Sc2InN3 (P-3m1) by PBE => conventional cell volume 72.20 Å³, number of atoms in the cell 6, volume per atom 12.03 Å³
Mg3Si2Te6 (No. 163) by r²SCAN+rVV10 => conventional cell volume (Z = 2) 632.5 Å³
Sc2GeTe4 (No. 12) by PET-MAD-S 1.6 (machine-learned potential) => conventional cell volume 420.5 Å³, number of formula units Z 2, volume per atom 30.04 Å³
HfZnIn (P63/mmc) by r²SCAN+SOC => conventional cell volume (Z = 2) 113.6 Å³
plutonium disilicide (No. 65) by PET-OMat-S (machine-learned potential) => conventional cell volume (6 atoms) 110.6 Å³, volume per atom 18.44 Å³
TiAu2CuSe4 (No. 6) by r²SCAN+rVV10 => conventional cell volume (Z = 10) 1734 Å³
cubic perovskite NbBaO3 by r²SCAN+rVV10 => conventional cell volume 68.35 Å³, number of atoms in the cell 5, volume per atom 13.67 Å³
VHfO4 (No. 13) by r²SCAN => conventional cell volume (12 atoms) 123.1 Å³